First-principles data

Rb3NaTe2 (space group #72) was studied in r2SCAN+rVV10, where its energy above hull equals 42 meV/atom, its cohesive energy equals 2.60 eV/atom, its density equals 3.51 g/cm³ and its formation energy with spin-orbit coupling equals -1.156 eV/atom.
Within r2SCAN+rVV10, CH3I (space group #62) is found to have an energy above hull of 83 meV/atom, a cohesive energy of 3.34 eV/atom, a density of 3.14 g/cm³ and a formation energy with spin-orbit coupling of -0.106 eV/atom.
Within DFT (r2SCAN), AcBiV2O8 (space group #119) is found to have an energy above hull of 20 meV/atom, a cohesive energy of 5.84 eV/atom, a density of 6.00 g/cm³ and a formation energy with spin-orbit coupling of -2.635 eV/atom.
Bi2CdCoO6 (space group #1) was studied in r2SCAN+U, where its energy above hull equals 65 meV/atom, its density equals 8.32 g/cm³ and its formation energy with spin-orbit coupling equals -1.127 eV/atom.
Within DFT (r2SCAN), ZrTiSnO6 (space group P42nm) is found to have an energy above hull of 62 meV/atom, a cohesive energy of 6.33 eV/atom, a density of 5.54 g/cm³ and a formation energy with spin-orbit coupling of -2.915 eV/atom.
SrAg2NpBr8 (space group P-1) was studied in r2SCAN+rVV10, where its energy above hull equals 40 meV/atom, its cohesive energy equals 3.48 eV/atom, its density equals 5.15 g/cm³ and its formation energy with spin-orbit coupling equals -1.384 eV/atom.
Within DFT (r2SCAN), GdOs3O9 (space group #11) is found to have an energy above hull of 0.0 meV/atom, a cohesive energy of 5.79 eV/atom, a density of 9.32 g/cm³ and a formation energy with spin-orbit coupling of -1.647 eV/atom.
Li2EuGeS4 (space group #121) was studied in DFT (r2SCAN), where its energy above hull equals 0.0 meV/atom, its cohesive energy equals 4.04 eV/atom and its density equals 3.70 g/cm³. Experiment gives it a density of 3.694 g/cm³ (tetragonal, 173 K, calculated from X-ray cell).